Simulation summary

Within r²SCAN+rVV10, CaO(110) with a Ti(0001) overlayer is found to have a spacing of 2.27 Å.